First-principles data

formula  symmetry  method  result
Zn2GeSiP4  I-4  r2SCAN meta-GGA  Ge rms vibrational amplitude per axis at 0 K 3.9 pm; Ge rms vibrational amplitude per axis at 300 K 7.6 pm
CaAl2As2O7  R32  r2SCAN meta-GGA  O rms vibrational amplitude per axis at 0 K 6.1 pm; O rms vibrational amplitude per axis at 300 K 11.0 pm; Al rms vibrational amplitude per axis at 0 K 4.6 pm; Al rms vibrational amplitude per axis at 300 K 8.9 pm; Ca rms vibrational amplitude per axis at 0 K 5.1 pm; Ca rms vibrational amplitude per axis at 300 K 9.8 pm
CdGaON  Pca21  r2SCAN meta-GGA  Cd rms vibrational amplitude per axis at 0 K 3.9 pm; Cd rms vibrational amplitude per axis at 300 K 9.1 pm
Y3ScO6  R-3  r2SCAN meta-GGA  O rms vibrational amplitude per axis at 0 K 5.5 pm; O rms vibrational amplitude per axis at 300 K 7.7 pm; Sc rms vibrational amplitude per axis at 0 K 4.0 pm; Sc rms vibrational amplitude per axis at 300 K 6.6 pm; Y rms vibrational amplitude per axis at 0 K 3.4 pm; Y rms vibrational amplitude per axis at 300 K 6.4 pm
CuBSeS  Cc  r2SCAN meta-GGA  B rms vibrational amplitude per axis at 0 K 5.8 pm; B rms vibrational amplitude per axis at 300 K 7.8 pm; S rms vibrational amplitude per axis at 0 K 4.5 pm; S rms vibrational amplitude per axis at 300 K 7.1 pm; Cu rms vibrational amplitude per axis at 0 K 4.8 pm; Cu rms vibrational amplitude per axis at 300 K 9.9 pm